r²SCAN run on tetragonal Mn2NbPt9 (space group No. 123) finished: Mn-site μ_spin magnitude (incl. SOC) = 4.14 μB, net spin moment with SOC = 9.90 μB per formula unit
r²SCAN run on Li4CrHf3S8 (space group R-3m) finished: Cr-site μ_spin magnitude (incl. SOC) = 3.37 μB, net spin moment with SOC = 3.78 μB per formula unit
r²SCAN run on orthorhombic Ce3Pt5Si (space group No. 74) finished: Ce-site μ_spin magnitude (incl. SOC) = 0.72 μB, net spin moment with SOC = 2.26 μB per formula unit
r²SCAN run on CeAm5N6 (space group C2/m) finished: Ce-site μ_spin magnitude (incl. SOC) = 0.47 μB, Am-site μ_spin magnitude (incl. SOC) = 5.41 μB, N-site μ_spin magnitude (incl. SOC) = 0.27 μB, net spin moment with SOC = 30.16 μB per formula unit
r2SCAN+rVV10 run on orthorhombic AmAuBaSe3 (space group No. 63) finished: Am-site μ_spin magnitude (incl. SOC) = 5.82 μB, net spin moment with SOC = 5.85 μB per formula unit
r2SCAN+U run on CuFeAu2O6 (space group C2/c) finished: Cu-site μ_spin magnitude (incl. SOC) = 0.83 μB, Fe-site μ_spin magnitude (incl. SOC) = 3.85 μB
r2SCAN+rVV10 run on Ba4NiI3 (space group P2/c) finished: Ni-site μ_spin magnitude (incl. SOC) = 0.35 μB
r²SCAN run on monoclinic FeIr2 (space group No. 12) finished: Fe-site μ_spin magnitude (incl. SOC) = 3.06 μB
r2SCAN+rVV10 run on orthorhombic BiCa2EuNa3Sb2 (space group No. 38) finished: Eu-site μ_spin magnitude (incl. SOC) = 6.93 μB, net spin moment with SOC = 6.98 μB per formula unit
r²SCAN run on tetragonal BIrNi2Y (space group No. 123) finished: Ni-site μ_spin magnitude (incl. SOC) = 0.36 μB
r²SCAN run on WCr5 (space group Cmmm) finished: W-site μ_spin magnitude (incl. SOC) = 0.73 μB, net spin moment with SOC = 0.17 μB per formula unit
r2SCAN+U run on trigonal AgCl6PuSr (space group No. 163) finished: Pu-site μ_spin magnitude (incl. SOC) = 4.56 μB, net spin moment with SOC = 4.86 μB per formula unit